First-principles data

full matrix elements in PBEsol, on HSE06's bands run on FeSi-type RuSi (space group P213) finished: electron mobility calculated with full electron–phonon matrix elements = 9 cm²/(V s)
DD-RSH-CAM run on GeAs2O4 (space group P21/c), interstitial As finished: E(+2/+3) - E_VBM = 1.26 eV, E_CBM - E(+2/+3) = 3.74 eV, E(-1/0) - E_VBM = 2.31 eV, E_CBM - E(-1/0) = 2.69 eV, E(-3/-1) - E_VBM = 3.35 eV, E_CBM - E(-3/-1) = 1.65 eV
PBEsol run on orthorhombic Au₂MgSiSe₄ (space group Pmn2₁) (remark: doubtful) finished: average ε∞ = 9.010, direction-averaged n(0) = 3.002
r2SCAN run on orthorhombic calcium platinum phosphide CaPt₅P₂ (space group Immm) finished: unscreened plasma frequency = 2.76 eV, vF,rms = 2.99 ×10⁵ m/s, electrical resistivity times electron MFP = 22.4 ×10⁻¹⁶ Ω m², smallest intraband plasma frequency = 2.59 eV, max. plasma freq. = 2.88 eV, electrical resistivity times electron mean free path (ρ·λ) for transport along the best axis = 21.8 ×10⁻¹⁶ Ω m²
r2SCAN run on Ti2PdAl (space group Cmmm) finished: lightness in the CIE L*a*b* color space = 78, color coordinate a* = 0.00, b* = 3, CIE 1976 a,b chroma = 3
r2SCAN run on hexagonal ZnCaOS (space group P6₃mc) finished: Zn 3d orbital occupancy per atom = 10, occupied Zn 3d band centre relative to the VBM = -5.66 eV, O 2p orbital occupancy per atom = 5.4, occupied O 2p band centre relative to the VBM = -1.76 eV, S 3p orbital occupancy per atom = 5.3, occupied S 3p band centre relative to the VBM = -2.24 eV
r2SCAN run on cubic nickel silicide NiSi₂ (space group Fm3̄m), Mo_Ni, sublattice concentration 1/16 (remark: doubtful) finished: density of states within about 0.4 eV of the Fermi energy = 0.270 states/eV per atom
r2SCAN run on tetragonal Pt-Pd-Ni compound PtPd₃Ni₄ (space group I4/mmm), (100) face, thickness t = 7.5 Å finished: WF = 4.85 eV
r2SCAN run on monoclinic GaRbH₂AsO₄F₃ (space group C2/c) finished: electron m* at 18° relative to the a axis = 0.53 mₑ, electron effective mass along b = 0.56 mₑ, electron effective mass along a direction 18° from the reciprocal axis c* = 0.60 mₑ
r2SCAN run on cubic Co-Al compound Co₂₅Al₄ (space group I4̄3m) finished: shear modulus = 54 GPa
r2SCAN run on monoclinic yttrium zinc fluoride YZnF₅ (space group C2/c), at 300 kelvin finished: phonon frequency at 50% of cumulative κ_lat (grain size 100 nm) = 76 1/cm, phonon frequency at 90% of cumulative κ_lat (grain size 100 nm) = 289 1/cm
r²SCAN+rVV10 run on monoclinic magnesium nickel chloride MgNi₂Cl₆ (space group C2/m) finished: magnetic moment = 0.44 Bohr magnetons per atom
r2SCAN run on monoclinic lead bismuth oxide Pb₂Bi₂O₇ (space group Cm) finished: average volume per atom = 14.6 Å3/atom
HSE06 run on orthorhombic lanthanum chromium zirconium nitride LaCrZr₂N₄ (space group Cmcm) finished: theoretical Eg = 0.00 eV
r2SCAN run on monoclinic barium magnesium oxide Ba₂MgO₃ (space group C2/c) finished: Ba 5p orbital occupancy per atom = 5.9, occupied Ba 5p band centre relative to the VBM = -10.70 eV, O 2p orbital occupancy per atom = 5.5, occupied O 2p band centre relative to the VBM = -0.90 eV
r2SCAN run on orthorhombic AgScBaS₂Se (space group Cmcm) finished: formation energy = -1.71 eV atom⁻¹
r2SCAN run on orthorhombic thulium nickel silicide TmNiSi₂ (space group Cmcm), (001) face, spin-restricted finished: WF = 4.23 eV
r2SCAN run on orthorhombic lanthanum ruthenium palladium germanide La₃Ru₂Pd₂Ge₄ (space group Immm) finished: Vzz at the Ru nucleus = 8.66 ×10²¹ V/m², ruthenium electric field gradient (EFG) asymmetry parameter = 0.11, magnitude of e²qQ/h at the Ru site = 96.4 MHz, highest ν_NQR(Ru) = 28.8 MHz, Vzz at the Pd nucleus = 16.2 ×10²¹ V/m², palladium electric field gradient (EFG) asymmetry parameter = 0.10
r2SCAN run on BaAl2Si3O4N4 (space group Cmc21), (130) surface, ending in AlON2 over Si finished: O surface-atom displacement along the outward normal, referenced to the slab center = -0.11 Å, Al surface-atom displacement along the outward normal, referenced to the slab center = -0.36 Å
HSE06 run on trigonal magnesium beryllium phosphide MgBe₂P₂ (space group P3̄m1) finished: maximum directional lattice thermal conductivity κ_lat at room temperature (BTE with HSE06 force constants) = 15.56 W/(m·K)
r2SCAN run on Cu5Sn (space group C2) finished: theoretical Eg = 0.00 eV [expt.: Cu5Sn (phase not stated): band gap 0 eV (metallic, no gap)]
mBEEF run on tetragonal Mo-Au compound Mo₂Au (space group I4/mmm) finished: density of states within about 0.2 eV of the Fermi energy = 0.649 states/eV per atom, mean Fermi velocity ⟨vF⟩ = 5.820 10⁵ m/s
vdW-DF2 run on orthorhombic cesium lithium hafnium selenide Cs₂Li₂HfSe₄ (space group C222) finished: formation energy = -1.47 eV atom⁻¹
MACE-MPA-0 (machine-learned potential) run on trigonal magnesium cadmium zinc oxide MgCdZn₂O₄ (space group P3m1) finished: compression modulus = 110 GPa